C12H12ClFN2O3 (No. 2) / HSE06 hybrid DFT / computed band gap 2.87 eV
W2Mo (No. 63) / r2SCAN meta-GGA / computed band gap 0.00 eV